Co3Si in P63/mmc by PBEsol+DMFT → electronic heat capacity coefficient γ 19.108 mJ/(mol K²)
NaRh3B in P6/mmm, no. 191, using the NaPt3B cell parameters by PBEsol+DMFT → electronic heat capacity coefficient γ 15.330 mJ/(mol K²)
Na3Mg2P5O16 in P2/c, no. 13 by r2SCAN → vibrational entropy (50 K) 26 J/(mol K), vibrational entropy (100 K) 107 J/(mol K), vibrational entropy (200 K) 283 J/(mol K), vibrational entropy (298 K) 434 J/(mol K), vibrational entropy (600 K) 783 J/(mol K), vibrational entropy (1000 K) 1082 J/(mol K)
Tl4Se2S in Cmcm by r2SCAN+rVV10 → energy above hull 41 meV/atom, cohesive energy 2.91 eV/atom, states at Fermi level 0.05 per eV per atom, unenhanced Sommerfeld coefficient 0.77 mJ/(mol K²), density 7.93 g/cm³, formation energy with spin-orbit coupling -0.295 eV/atom
ZrNiZnSi2 in I-4m2 by PBEsol+DMFT → electronic heat capacity coefficient γ 3.140 mJ/(mol K²)
NiGeS3 in P-31m, on the lattice of SnGeS3 by PBEsol+DMFT → electronic heat capacity coefficient γ 11.085 mJ/(mol K²)
kappa-phase Zr9Mo4B by r2SCAN → energy above hull 35 meV/atom, cohesive energy 5.84 eV/atom, states at Fermi level 0.71 per eV per atom, unenhanced Sommerfeld coefficient 23.4 mJ/(mol K²), density 7.30 g/cm³
LaPd6Si6 in Ibam, no. 72 by r2SCAN → energy above hull 0.0 meV/atom, cohesive energy 5.04 eV/atom, states at Fermi level 0.25 per eV per atom, unenhanced Sommerfeld coefficient 7.5 mJ/(mol K²), density 7.72 g/cm³
Ga2Hf5N3 in R-3m by r2SCAN → vibrational entropy (50 K) 25 J/(mol K), vibrational entropy (100 K) 91 J/(mol K), vibrational entropy (200 K) 200 J/(mol K), vibrational entropy (298 K) 280 J/(mol K), vibrational entropy (600 K) 440 J/(mol K), vibrational entropy (1000 K) 564 J/(mol K)
Zn7Al2 in P-31m, no. 162 by r2SCAN → energy above hull 33 meV/atom, cohesive energy 1.91 eV/atom, states at Fermi level 0.27 per eV per atom, unenhanced Sommerfeld coefficient 5.67 mJ/(mol K²), density 6.39 g/cm³
ZrTiSe2Te2 in P3m1 by PBEsol+DMFT → electronic heat capacity coefficient γ 4.746 mJ/(mol K²)
Mg4RuZn3 in P4/mmm, no. 123 by PBEsol+DMFT → electronic heat capacity coefficient γ 8.088 mJ/(mol K²)